| Compound | Space group | System | Theory | Theoretical band gap E$_{g}$ [eV] |
|---|---|---|---|---|
| FeAsO4 | Imma | - | HSE06 | 3.59 |
| NaNpO(PO4) | C2/c | - | r2SCAN | 1.29 |
| La1 Mg1 Ni2 Si2 | P-3m1, trigonal | - | HSE06 | 0.00 |
| C$_{10}$H$_{8}$N$_{2}$Se$_{2}$ | P2$_{1}$/c, monoclinic | lattice fixed to that of C$_{10}$H$_{8}$N$_{2}$S$_{2}$ | HSE06+D3(BJ) | 3.13 |